Simulation summary

We ran revPBE on alunite (KAl₃S₂O₁₄H₆) and found that its unit cell volume (hexagonal axes, Z = 3) is 817.4 Å³. When ZrHf₂Mg (P4mm, tetragonal) is calculated with r2SCAN, the volume of the unit cell (4 atoms) is 90.48 Å³ and the volume per atom is 22.62 Å³. When sodium β-alumina (Al₁₁NaO₁₇) is calculated with r2SCAN, the unit-cell volume is 612.5 Å³ and the number of atoms in the cell is 58. We ran r²SCAN+rVV10 on PdKCsCl₆ (P312, trigonal) and found that its volume of the conventional unit cell (Z = 1) is 310.1 Å³ and its volume per atom is 34.46 Å³. When MoP (P-6m2) is calculated with PBEsol, the volume of the conventional unit cell (2 atoms) is 28.29 Å³ and the volume per atom is 14.14 Å³. We ran r²SCAN+D4 on SiCNF₃ (R3m, rhombohedral) and found that its conventional cell volume (hexagonal axes, 18 atoms) is 268.0 Å³. We ran PBEsol on AlPb₂SbO₆ (P4/mmm, tetragonal) and found that its volume of the unit cell is 121.1 Å³ and its number of atoms in the cell is 10. When Pd₂GaMg (Fm3̄m, cubic) is calculated with r2SCAN, the conventional cell volume (16 atoms) is 238.3 Å³. We ran r2SCAN on VCaRbI₆ (P312, trigonal) and found that its unit cell volume (9 atoms) is 409.9 Å³ and its volume per atom is 45.55 Å³. When In₃Pd₂ (P3̄m1, trigonal) is calculated with PBEsol, the conventional cell volume (5 atoms) is 98.18 Å³. We ran r²SCAN+rVV10 on LaHBr₂ (P6₃/mmc, hexagonal) and found that its volume of the unit cell (Z = 2) is 202.8 Å³. When Ru₂SrTe₅ (Pmn2₁, orthorhombic) is calculated with r2SCAN, the unit cell volume (Z = 10) is 2140 Å³ and the volume per atom is 26.75 Å³. When Cu₂Mg₃O₄Cl₂ (I4/mmm, tetragonal) is calculated with r2SCAN, the volume of the unit cell (Z = 2) is 293.3 Å³. We ran MACE-MPA-0 (machine-learned potential) on Si-III and found that its cell volume (16 atoms) is 294.6 Å³. When Sn₇Fe₅ (I4mm, tetragonal) is calculated with r2SCAN, the volume of the unit cell (Z = 2) is 473.9 Å³. We ran PET-MAD-S 1.6 (machine-learned potential) on AlCd₂LiSe₄ (I4̄, tetragonal) and found that its conventional cell volume (16 atoms) is 410.3 Å³. We ran r²SCANh on HfBaN₂ (P4/nmm, tetragonal) and found that its unit cell volume (8 atoms) is 142.9 Å³ and its volume per atom is 17.86 Å³. When Zn8SeTe7 (P3m1) is calculated with PBEsol, the cell volume V is 435.3 Å³ and the number of formula units Z is 1. When In₅Bi₃Se₁₂ (Ia3̄d, cubic) is calculated with r²SCAN+rVV10, the conventional cell volume (Z = 8) is 4469 Å³. When CdSiP₂ chalcopyrite is calculated with r2SCAN, the unit-cell volume (16 atoms) is 339.9 Å³. When InBNP (P6̄m2, hexagonal) is calculated with LDA, the cell volume V (4 atoms) is 65.70 Å³. We ran SOGGA on CoMo (P4/mmm, tetragonal) and found that its volume of the conventional unit cell is 24.80 Å³ and its number of formula units Z is 1. We ran PBEsol on Al₂YTiO₆ (P4/mmm, tetragonal) and found that its unit-cell volume is 96.77 Å³ and its number of formula units Z is 1. When rock salt YN is calculated with PBEsol, the volume of the conventional unit cell (Z = 4) is 114.5 Å³.